When P41212 SiO2(101) on R-3 MgTiO3(0001) is calculated with r2SCAN+rVV10, the ideal work of separation is 0.866 J m⁻², the shortest interatomic distance across the interface is 1.89 angstrom and the interface dipole potential step ΔV is 1.36 eV.